Calculated properties

monoclinic Cs5Rb2Au5 [C2/m] by r²SCAN -> energy above hull 51 meV/atom, cohesive energy 2.10 eV/atom, states at Fermi level 0.63 per eV per atom, unenhanced Sommerfeld coefficient 17.9 mJ/(mol K²), density 5.12 g/cm³, formation energy with spin-orbit coupling -0.218 eV/atom
tetragonal PdPtCu6 [P4/mmm] by r²SCAN -> energy above hull 3 meV/atom, cohesive energy 4.27 eV/atom, states at Fermi level 0.38 per eV per atom, unenhanced Sommerfeld coefficient 7.20 mJ/(mol K²), density 11.39 g/cm³, formation energy with spin-orbit coupling -0.121 eV/atom
hexagonal Y3Mg3Ag2 [P-62m] by r²SCAN -> energy above hull 64 meV/atom, cohesive energy 3.08 eV/atom, states at Fermi level 0.91 per eV per atom, unenhanced Sommerfeld coefficient 17.28 mJ/(mol K²), density 4.52 g/cm³
Sr2Ir4Ga3Ge [P-4m2] by r²SCAN -> energy above hull 65 meV/atom, cohesive energy 5.07 eV/atom, states at Fermi level 0.45 per eV per atom, unenhanced Sommerfeld coefficient 10.6 mJ/(mol K²), density 10.69 g/cm³, formation energy with spin-orbit coupling -0.598 eV/atom
BiPt2O4 [I41/a] by r²SCAN -> energy above hull 0.0 meV/atom, cohesive energy 4.44 eV/atom, states at Fermi level 0.31 per eV per atom, unenhanced Sommerfeld coefficient 5.18 mJ/(mol K²), density 12.34 g/cm³, formation energy with spin-orbit coupling -0.804 eV/atom
ZnIn2Ga [P4/mmm] by r²SCAN -> energy above hull 130 meV/atom, cohesive energy 2.16 eV/atom, states at Fermi level 0.39 per eV per atom, unenhanced Sommerfeld coefficient 3.68 mJ/(mol K²), density 7.17 g/cm³
orthorhombic Nb2Pt3 [Immm] by r²SCAN -> energy above hull 21 meV/atom, cohesive energy 6.71 eV/atom, states at Fermi level 0.56 per eV per atom, unenhanced Sommerfeld coefficient 6.60 mJ/(mol K²), density 15.95 g/cm³, formation energy with spin-orbit coupling -0.710 eV/atom
rhombohedral La8Sb4AsSe3 [R-3m] by r2SCAN+rVV10 -> energy above hull 12 meV/atom, cohesive energy 5.37 eV/atom, states at Fermi level 0.40 per eV per atom, unenhanced Sommerfeld coefficient 15.0 mJ/(mol K²), density 6.28 g/cm³, formation energy with spin-orbit coupling -1.857 eV/atom